formula & method & remark & valence offset (film less substrate) [eV] & conduction offset (film less substrate) [eV] \\
\hline
tetragonal CuGaTe$_{2}$(103)/trigonal Te(10-10) junction & r²SCAN+rVV10 with HSE06 band edges & - & -0.09 & 0.70 \\
orthorhombic La$_{2}$TiO$_{5}$(001)/half-Heusler HoNiSb(110) junction & r²SCAN+rVV10 with HSE06 band edges & 4f levels left out & -3.65 & 1.03 \\
F-43m CdS(110) on Cmme Pb2OClF(010), fit 3 & r²SCAN+rVV10 with HSE06 band edges & - & 0.892 & -0.334 \\
fluorite ThO$_{2}$(110)/rhombohedral CdCN$_{2}$(11-20) junction & r²SCAN+rVV10 with HSE06 band edges & - & -1.53 & 0.90 \\